PdSe2S4Br2 [P-1, triclinic] | r2SCAN+rVV10 | volume of the unit cell: 228.0 Å³ | number of atoms in the cell: 9
CsSrIrH6 [F-43m, cubic] | mBEEF | cell volume V: 563.4 Å³ | number of formula units Z: 4
TiW3Al2C2 [P3m1, trigonal] | DFT-r2SCAN | volume of the unit cell: 105.8 Å³ | number of formula units Z: 1
PtCuBe4 [F-43m] | DFT-r2SCAN | conventional cell volume: 225.6 Å³ | number of formula units Z: 4 | volume per atom: 9.400 Å³
ordered AlTiTa0.5Nb0.5O6 [Pma2, orthorhombic] | DFT-r2SCAN | cell volume V (36 atoms): 372.2 Å³
MoBeB [I41md, tetragonal] | DFT-r2SCAN | volume of the unit cell (Z = 4): 111.6 Å³
ScRuB4 [Cmmm, orthorhombic] | DFT-r2SCAN | unit-cell volume: 225.8 Å³ | number of formula units Z: 4 | volume per atom: 9.410 Å³
defect chalcopyrite HgGa2S4 [I-4] | DFT-PBE | cell volume V (Z = 2): 334.8 Å³ | volume per atom: 23.92 Å³
Ba2CaMoO6 [Fm-3m] | PET-OMAD-S (machine-learned potential) | unit cell volume (40 atoms): 581.9 Å³
double perovskite Sr2ZnTeO6 [I4/m, tetragonal] | DFT-r2SCAN | cell volume V (Z = 2): 251.2 Å³ | volume per atom: 12.56 Å³
Ta2OsRh [P4/mmm, tetragonal] | DFT-PBE | unit-cell volume: 64.52 Å³ | number of formula units Z: 1
Bi2CuInO6 [Pbca] | r2SCAN+rVV10 | cell volume: 1081 Å³ | number of formula units Z: 8
trigonal Se [P3121, trigonal] | PET-MAD-S 1.6+D3(BJ) (machine-learned potential) | volume of the unit cell: 82.77 Å³ | number of atoms in the cell: 3 | volume per atom: 27.59 Å³
CdAs2O6 [P-31m] | DFT-PBEsol | unit cell volume: 100.8 Å³ | number of formula units Z: 1 | volume per atom: 11.20 Å³
YCo2BSi [I4mm, tetragonal] | DFT (LDA) | unit-cell volume: 122.5 Å³ | number of formula units Z: 2
V2IrC [R-3m, rhombohedral] | DFT-r2SCAN | unit cell volume (hexagonal axes): 137.0 Å³ | number of formula units Z: 3